Task: estimate the DFT (r2SCAN) result for YbPd3B2 in P6/mmm, no. 191.
Answer: unit cell volume (6 atoms) 81.55 Å³

Q: What does r2SCAN-L give for RhCu2Ga in P4/mmm?
A: The unit cell volume is 51.62 Å³, the number of formula units Z is 1 and the volume per atom is 12.90 Å³.